Crystal, Symmetry, Theory, Remark, Result
AgAlSnSe₄, "I-4, No. 82", r²SCAN+rVV10, -, shear modulus 15.7 GPa; Young's modulus of elasticity 40.8 GPa; Poisson coefficient 0.30; ρ 5.06 g/cm^3; bulk modulus −V(∂P/∂V) 34.5 GPa; universal anisotropic index 1.3
Ir₂Si deposited on c-BN(110), -, r²SCAN with HSE06 band edges, this method failed its lab check, n-type Schottky barrier 3.06 eV; p-type Schottky barrier 2.72 eV